DFT results

We ran DFT (r2SCAN) on the (103) face of La2AgO4 in I4/mmm and found that its surface energy γ is 0.86 J/m2. When PtTeS in P3m1 is calculated with hybrid DFT (HSE06), the calculated band gap with SOC is 0.00 eV. We ran r2SCAN+rVV10 on Ba2AgGaN in P21/m and found that its imaginary part of the interband dielectric function at 0.5 eV is 37, its imaginary part of the interband dielectric function at 0.75 eV is 23, its imaginary part of the interband dielectric function at 1 eV is 13, its imaginary part of the interband dielectric function at 1.25 eV is 8.0, its imaginary part of the interband dielectric function at 1.5 eV is 6.4 and its imaginary part of the interband dielectric function at 2 eV is 5.5. When Sc8Si3AsTe4 in R-3m is calculated with DFT (r2SCAN), the density of states at the Fermi energy including spin-orbit interaction is 0.22 per eV per atom. When Rb2TcIBr5 in I4mm is calculated with r2SCAN+rVV10, the absolute value of the nuclear quadrupole coupling constant of technetium is 2.15 MHz, the highest pure quadrupole resonance frequency of technetium is 0.358 MHz, the main component Vzz of the EFG tensor at I is 50.2 ×10²¹ V/m², the electric field gradient asymmetry η at the iodine nucleus is 0.00, the absolute value of the nuclear quadrupole coupling constant of iodine is 835 MHz and the highest pure quadrupole resonance frequency of iodine is 251 MHz. We ran DFT (r2SCAN) on Mg5Ag2 in C2/c and found that its cell volume per atom is 19.9 Å3/atom. We ran r2SCAN+rVV10 with HSE06 band edges on Se vacancy in Sr2Ge2Se5 in P21/c (site 4e at 0.1 0.09 0.94) (remark: further charges may be stable) and found that its PL band width W(300 K) for hole capture by the -2 state is 0.34 eV. We ran SevenNet-0 (machine-learned potential) on YMg2SbO6 in R3 and found that its cell volume per atom is 12.1 Å3/atom. We ran DFT (LDA) on ZrCu4Cd in F-43m and found that its ΔEf is -0.20 eV per atom. When Ca4AlP in P2/c is calculated with DFT (r2SCAN), the cell volume per atom is 33.5 Å3/atom. When CsBrO3 in R3m is calculated with DFT (r2SCAN), the absolute value of the nuclear quadrupole coupling constant of bromine is 340 MHz, the highest pure quadrupole resonance frequency of bromine is 170 MHz, the main component Vzz of the EFG tensor at O is 19.3 ×10²¹ V/m², the electric field gradient asymmetry η at the oxygen nucleus is 0.07, the absolute value of the nuclear quadrupole coupling constant of oxygen is 11.9 MHz and the highest pure quadrupole resonance frequency of oxygen is 3.57 MHz. We ran r2SCAN+rVV10 on AgSO4·H2O in P-1 (remark: without LO-TO splitting) and found that its highest-frequency Γ mode without LO–TO splitting is 3351 cm^-1. When Cs2NaGeCl5 in Cmc21 is calculated with r2SCAN+rVV10, the first-neighbor distance r(Ge–Cl) is 2.38 angstrom, the first-neighbor distance r(Na–Cl) is 2.63 angstrom and the first-neighbor distance r(Cs–Cl) is 3.40 angstrom. We ran DFT (r2SCAN) on Y5Sn2Si2 in Cmce and found that its 4d orbital population per Y atom (occupied states) is 2.0, its DOS-weighted average of E − EF over occupied Y 4d states is -1.88 eV, its 5s orbital population per Sn atom (occupied states) is 1.4, its DOS-weighted average of E − EF over occupied Sn 5s states is -7.13 eV, its 5p orbital population per Sn atom (occupied states) is 3.1 and its DOS-weighted average of E − EF over occupied Sn 5p states is -1.66 eV. When the (10-11) face of LuCuO2 in P63/mmc (a half layer of Lu termination above O, from the bulk band edges) is calculated with hybrid DFT (HSE06), the surface ionization potential is 3.95 eV. We ran r2SCAN+U on Cs2InPuBr6 in P21/c and found that its average Bader volume per Cs atom is 41.5 Å^3, its average Bader volume per In atom is 31.2 Å^3, its average Bader volume per Pu atom is 21.5 Å^3 and its average Bader volume per Br atom is 44.3 Å^3. We ran DFT (r2SCAN) on Ag2AuIn in I4/mmm and found that its density of states at the Fermi energy is 0.27 per eV per atom. When VCrPt4 in Pmmm (+3% strain along [010], no Poisson relaxation) is calculated with DFT-PBEsol, the lowest zone-center optical phonon frequency (negative if imaginary) is 67.30 cm^-1. We ran r2SCAN+rVV10 on Ca3Ni3Bi4 in I-43d and found that its cell volume per atom is 23.3 Å3/atom. We ran r2SCAN+U and HSE06 on SrFeSbO5 in C2/c and found that its static k value is 11.3. When Rh3B2 in Fdd2 is calculated with DFT (r2SCAN), the mean Bader effective charge QB of Rh is -0.13 e and the mean Bader effective charge QB of B is 0.19 e. We ran DFT (r2SCAN) on Lu5Ru2O12 in C2/m and found that its net magnetic moment μ is 0.00 μB/atom. When Sn2GePb5 in Cmm2 (+3% biaxial strain in the (001) plane, other dimensions held) is calculated with DFT (r2SCAN), the ⟨dNN⟩ is 2.875 angstrom, the smallest first-neighbour distance of germanium is 2.778 angstrom and the longest Ge bond length in the first coordination shell is 2.849 angstrom. When CsBiGeTe3 in P21/m is calculated with r2SCAN shifted to the HSE06 gap + SOC, the refractive index n (λ → ∞) is 3.56, the optical permittivity ε_opt is 12.7, the real part of the complex refractive index at 589 nm is 3.82, the static electronic birefringence is 0.977, the birefringence Δn at 589 nm is 0.572 and the photon energy hν at the 1 per micron onset of direct absorption is 1.10 eV. When BiCdI in P21/m is calculated with r2SCAN+rVV10 shifted to the HSE06 gap, the calculated absorption edge offset above Eg is 0.40 eV, the photon energy hν at the 10 per micron onset of direct absorption is 2.02 eV, the optical absorption coefficient for vertical transitions at a wavelength of 589 nm is 19 per μm and the ideal solar conversion efficiency of a 0.5 micron thick PV cell without phonon-assisted absorption is 22.8 %. We ran r2SCAN+U shifted to the HSE06 gap on NiTeO4 in Imma and found that its photon energy hν at the 1 per micron onset of direct absorption is 3.82 eV, its calculated absorption edge offset above Eg is 1.00 eV, its photon energy hν at the 10 per micron onset of direct absorption is 4.65 eV, its optical absorption coefficient for vertical transitions at a wavelength of 589 nm is 0.00 per μm and its ideal solar conversion efficiency of a 0.5 micron thick PV cell without phonon-assisted absorption is 0.9 %. We ran hybrid DFT (HSE06) on Eu3P3N7 in P2/c and found that its calculated band gap is 2.25 eV. We ran hybrid DFT (HSE06) on BaLaNiSbO6 in Cm and found that its calculated band gap is 4.06 eV. We ran DFT (r2SCAN) on WO2(TeO3) in Cc and found that its piezoelectric stress coefficient e33 maximized over crystal orientation is 5.15 C m⁻², its piezoelectric coefficient d33 maximized over crystal orientation is 83.5 pC/N, its highest piezoelectric d constant for shear deformation is 104 pC/N, its absolute value of the hydrostatic piezoelectric charge coefficient is 52.1 pC/N, its effective g33 along the optimum direction is 138 mV m/N and its largest squared electromechanical coupling coefficient for thickness vibration is 67.9 %. When LiZn2InTe4 in P2221 is calculated with r2SCAN+rVV10, the cell volume per atom is 30.1 Å3/atom. We ran DFT (r2SCAN) on Pd7Pt2In3 in Fmmm and found that its imaginary part of the interband dielectric function at 3 eV is 10 and its imaginary part of the interband dielectric function at 5 eV is 5.4. When Nb3Al2C in P4132 is calculated with DFT (r2SCAN), the net magnetic moment μ is 0.00 μB/atom.